Calculated properties

[r²SCAN+rVV10] GdCsPo2 in R-3m: magnitude of the Gd spin magnetic moment with spin-orbit coupling = 7.02 Bohr magnetons
[r²SCAN] Pt8Cr2P in P4/mmm: magnitude of the Cr spin magnetic moment with spin-orbit coupling = 3.17 Bohr magnetons, total spin moment (SOC included) = 6.31 μB per formula unit
[r²SCAN+U+rVV10] AuFe2Br8 in C2/m: magnitude of the Fe spin magnetic moment with spin-orbit coupling = 3.82 Bohr magnetons, magnitude of the Au spin magnetic moment with spin-orbit coupling = 0.28 Bohr magnetons
[r²SCAN] NpKF6 in Fm-3m: magnitude of the Np spin magnetic moment with spin-orbit coupling = 1.65 Bohr magnetons, total spin moment (SOC included) = 1.89 μB per formula unit
[r²SCAN+rVV10] Pa2TlLi3Se6 in C2/m: magnitude of the Pa spin magnetic moment with spin-orbit coupling = 0.85 Bohr magnetons
[r²SCAN+rVV10] Pu3PaCs3Se8 in R-3m: magnitude of the Pa spin magnetic moment with spin-orbit coupling = 0.84 Bohr magnetons, magnitude of the Pu spin magnetic moment with spin-orbit coupling = 4.67 Bohr magnetons, total spin moment (SOC included) = 15.50 μB per formula unit
[r²SCAN] CuMnTeO6 in P42nm: magnitude of the Cu spin magnetic moment with spin-orbit coupling = 0.79 Bohr magnetons, magnitude of the Mn spin magnetic moment with spin-orbit coupling = 2.72 Bohr magnetons, total spin moment (SOC included) = 2.00 μB per formula unit
[r²SCAN] Co2Rh5Ir2 in C2/m: magnitude of the Co spin magnetic moment with spin-orbit coupling = 2.05 Bohr magnetons
[r²SCAN] Hf4GdLa3O14 in R-3m: magnitude of the Gd spin magnetic moment with spin-orbit coupling = 6.82 Bohr magnetons, total spin moment (SOC included) = 6.97 μB per formula unit
[r²SCAN] PuRb2CsF6 in P2_1/c: magnitude of the Pu spin magnetic moment with spin-orbit coupling = 4.22 Bohr magnetons, total spin moment (SOC included) = 4.86 μB per formula unit
[r²SCAN] CrHfB4 in Pbam: magnitude of the Cr spin magnetic moment with spin-orbit coupling = 1.16 Bohr magnetons, total spin moment (SOC included) = 1.23 μB per formula unit
[r²SCAN] AlZnPtCo in F-43m: magnitude of the Co spin magnetic moment with spin-orbit coupling = 1.45 Bohr magnetons
[r²SCAN+rVV10] UCl2F2 in C2/m: magnitude of the U spin magnetic moment with spin-orbit coupling = 1.46 Bohr magnetons, total spin moment (SOC included) = 1.91 μB per formula unit
[r²SCAN+U] UCuTl2Br8 in P2/m: magnitude of the Cu spin magnetic moment with spin-orbit coupling = 0.12 Bohr magnetons, magnitude of the U spin magnetic moment with spin-orbit coupling = 1.29 Bohr magnetons
[r²SCAN] Al10Mn2U in Cmcm: magnitude of the U spin magnetic moment with spin-orbit coupling = 2.20 Bohr magnetons, magnitude of the Mn spin magnetic moment with spin-orbit coupling = 2.46 Bohr magnetons
[r²SCAN+U+rVV10] MoLiFr2Br6 in Fm-3m: magnitude of the Mo spin magnetic moment with spin-orbit coupling = 2.32 Bohr magnetons
[r²SCAN+rVV10] PuFeCsSe3 in Cmcm: magnitude of the Fe spin magnetic moment with spin-orbit coupling = 3.31 Bohr magnetons, magnitude of the Pu spin magnetic moment with spin-orbit coupling = 4.50 Bohr magnetons
[r²SCAN+rVV10] NpAc2Tl2S6 in C2/m: magnitude of the Np spin magnetic moment with spin-orbit coupling = 2.79 Bohr magnetons
[r²SCAN] Ru3AmBa4O12 in C2/m: magnitude of the Am spin magnetic moment with spin-orbit coupling = 4.54 Bohr magnetons
[r²SCAN] GdSr2SbO6 in P2_1/c: magnitude of the Gd spin magnetic moment with spin-orbit coupling = 6.80 Bohr magnetons
[r²SCAN+U] SrFeCmO4 in I4mm: magnitude of the Fe spin magnetic moment with spin-orbit coupling = 3.85 Bohr magnetons, size of the spin moment μS per curium atom with spin-orbit interaction included = 6.20 Bohr magnetons
[r²SCAN+U+rVV10] Ni2TeO3Cl2 in P2_1/m: magnitude of the Ni spin magnetic moment with spin-orbit coupling = 1.66 Bohr magnetons
[r²SCAN+rVV10] MoTaS4 in Pm: magnitude of the Mo spin magnetic moment with spin-orbit coupling = 0.24 Bohr magnetons
[r²SCAN+U] PuInRb2Br6 in P2_1/c: magnitude of the Pu spin magnetic moment with spin-orbit coupling = 4.64 Bohr magnetons, total spin moment (SOC included) = 4.85 μB per formula unit